Hf₃GeO (Cmcm, No. 63), +2.4% [100] uniaxial strain by DFT (r2SCAN) → longest Ge–X distance (X = first-shell neighbor) 2.805 angstrom, average strain perpendicular to the loading direction -0.776 %